First-principles data

Compound	Symmetry	Functional	Result
Co7NiSi16	Fm-3m	DFT (r2SCAN)	heat of formation -0.41 eV atom⁻¹
MgNiCo2O6	P-1	r2SCAN+U	elastic stiffness constant C45 -1.0 GPa; elastic stiffness constant C46 -3.2 GPa; elastic stiffness constant C56 19.4 GPa
Zr4Co3Ir	Pmmm	DFT (r2SCAN)	electron occupation of the 4d subshell per zirconium atom 3.1; centre of gravity of the occupied Zr 4d states with respect to the Fermi energy -2.57 eV; electron occupation of the 3d subshell per cobalt atom 7.7; centre of gravity of the occupied Co 3d states with respect to the Fermi energy -2.48 eV; electron occupation of the 5d subshell per iridium atom 7.9; centre of gravity of the occupied Ir 5d states with respect to the Fermi energy -3.58 eV
Hf2ZrMn	P4/mmm	DFT (r2SCAN)	interband contribution to ε2 at 3 eV 12; interband contribution to ε2 at 5 eV 8.7
CsLi2BiBr6	R-3	DFT (PBEsol)	incompressibility 12 GPa
Nb2PtZn	Pmmm	DFT (r2SCAN)	elastic stiffness constant C11 369 GPa; elastic stiffness constant C12 140 GPa; elastic stiffness constant C13 93.8 GPa; elastic stiffness constant C22 292 GPa; elastic stiffness constant C23 176 GPa; elastic stiffness constant C33 291 GPa
TiFe4S4	I4/m	PET-OMat-S (machine-learned potential)	incompressibility 77 GPa
Pd8Pt2Ge	C2/m	DFT (r2SCAN)	resistivity × MFP, worst axis 14.2 ×10⁻¹⁶ Ω m²